Calculated properties

LiScAs2O7 (C2) / r2SCAN / powder d_eff 0.95 pm/V / largest second-harmonic generation d coefficient for all-parallel polarisations 1.60 pm/V / nonlinear optical Miller delta δ_M 0.088 pm/V
Al3B4LaO12 (R32) / r2SCAN / powder d_eff 1.16 pm/V / largest second-harmonic generation d coefficient for all-parallel polarisations 1.68 pm/V / nonlinear optical Miller delta δ_M 0.115 pm/V
HgMg3Se4 (P-43m) / r2SCAN / powder d_eff 12.7 pm/V / largest second-harmonic generation d coefficient for all-parallel polarisations 17.4 pm/V / real part of the refractive index 2.31 / nonlinear optical Miller delta δ_M 0.156 pm/V
MgCdS2 (Cm) / r2SCAN / powder d_eff 5.61 pm/V / largest second-harmonic generation d coefficient for all-parallel polarisations 8.01 pm/V / nonlinear optical Miller delta δ_M 0.129 pm/V
ZnIn3AsTe4 (P1) / r2SCAN / powder d_eff 94.1 pm/V / largest second-harmonic generation d coefficient for all-parallel polarisations 135 pm/V / nonlinear optical Miller delta δ_M 0.159 pm/V
α-La2O6W / r2SCAN / powder d_eff 0.86 pm/V / largest second-harmonic generation d coefficient for all-parallel polarisations 1.13 pm/V / nonlinear optical Miller delta δ_M 0.024 pm/V
B6BrCs3H12S4 (P6_3mc) / r2SCAN / powder d_eff 0.21 pm/V / largest second-harmonic generation d coefficient for all-parallel polarisations 0.49 pm/V / nonlinear optical Miller delta δ_M 0.029 pm/V